First-principles data

Formula & Symmetry & Case & Functional & Net magnetic moment [μB/atom] \\
\hline
monoclinic Ni$_3$Ta & - & - & r²SCANh & 0.00 \\
Hf$_4$CsSi$_6$Te$_2$ & Cmmm & - & r²SCAN+rVV10 & 0.00 \\
LiOsF6 & R-3 & - & r²SCAN+SOC & 0.36 \\
MnCu2In & Fm-3m & (110) surface, 4.3 Å film & AM05 & 1.02 \\
orthorhombic NiMnGe & Pnma & - & HSE & 1.19 \\
Zn5SCl4 & I41/a & - & r²SCAN & 0.00 \\
Ti3Pd4 & R-3 & - & r²SCAN & 0.00 \\
InMo3N5 & P3m1 & - & r²SCAN & 0.00 \\